According to GGA-PBEsol, cubic In$_4$Sb$_3$P [P$\bar{4}$3m, no. 215] has a unit cell volume of 257.1 Å³ and a number of formula units Z of 1. According to r²SCAN, monoclinic Pd$_3$Pt$_3$Ag$_2$ [C2/m, no. 12] has a volume of the unit cell of 249.0 Å³ and a number of formula units Z of 2. According to r²SCAN+U, cubic K$_2$CuCrF$_6$ [Fm$\bar{3}$m, no. 225] has a volume of the unit cell (Z = 4) of 543.2 Å³ and a volume per atom of 13.58 Å³. According to PET-OMAD-S+D3(BJ) (machine-learned potential), AuInCl4 [C2/m] has a unit cell volume (Z = 2) of 285.0 Å³.